Formula & Space group & Functional & Result \\
\hline
BaSrPtZn & #160 & r²SCAN+rVV10 & layer thickness between outermost atomic planes 3.99 Å; relaxation strain of the exfoliated layer 0.4 %; repeat distance per layer in the bulk 8.07 Å; min. interlayer contact length 4.74 Å \\
MnSiS$_4$ & #12 & r²SCAN+rVV10 & layer thickness between outermost atomic planes 2.62 Å; relaxation strain of the exfoliated layer 0.0 %; repeat distance per layer in the bulk 5.77 Å; min. interlayer contact length 3.67 Å \\
YInS$_3$ & #40 & r²SCAN+rVV10 & layer thickness between outermost atomic planes 7.53 Å; repeat distance per layer in the bulk 10.29 Å; min. interlayer contact length 3.51 Å \\
magnesium thioindate (MgIn$_2$S$_4$) & #2 & r²SCAN+rVV10 & layer thickness between outermost atomic planes 9.58 Å; repeat distance per layer in the bulk 12.57 Å; min. interlayer contact length 3.77 Å \\
lanthanum(III) iodide (LaI$_3$) & #63 & r²SCAN+rVV10 & layer thickness between outermost atomic planes 4.87 Å; repeat distance per layer in the bulk 7.00 Å; min. interlayer contact length 4.24 Å \\